[r2SCAN+U+rVV10] chromium trifluoride (space group C2/m): conduction-band mass along the layers = 3.6 m_e, conduction-band density-of-states effective mass = 4.5 m_e, electron effective density of states (Nc) at 300 K = 2.4e+20 cm^-3, energy separation to the next conduction band of the same spin = 0.08 eV, energy of the opposite-spin conduction band minimum above the CBM = 0.92 eV, effective mass (holes) = 13 m_e
[r2SCAN+rVV10] Bi2Ba2O2S3 (001) surface (space group C2/m), top layer a half-occupied layer of S, then Bi: displacement of surface sulfur atoms away from the middle of the slab = 0.00 Å
[DFT-r2SCAN] MnRhGe (space group P63/mmc): net magnetization = 1.08 T, spin polarization at the Fermi level = 9 %
[DFT-r2SCAN] LaAg2As2 (space group P-3m1): ρ0 × λ (∥ c) = 14.92 10⁻¹⁶ Ω m²
[DFT-r2SCAN] rutile SnO2 (space group P42/mnm), Sn vacancy (remark: v_Sn(0) can rearrange into a lower defect; the host may rearrange around v_Sn(0); the host may rearrange around v_Sn(-1); v_Sn can rearrange into a lower defect): acceptor level (0/-1) above Ev = 1.10 eV
[DFT-r2SCAN] Ir2B3 (space group P6_3/mmc): modulus of rigidity = 111 GPa, E = 297 GPa
[DFT-r2SCAN] V4ThO12 (space group I4_1/acd): formation energy relative to the convex hull = 0.0 meV/atom, cohesion energy = 6.28 eV/atom, ρ_calc = 3.87 g/cm^3, SOC-corrected formation energy = -2.831 eV/atom
[DFT-r2SCAN] CrW3Ta4 (space group P4/mmm): EFG tensor eigenvalue Vzz for Cr = -0.87 ×10²¹ V/m², asymmetry parameter η of the Cr EFG tensor = 0.00, abs(CQ) for Cr = 3.17 MHz, Cr NQR frequency ν_NQR (highest line) = 1.59 MHz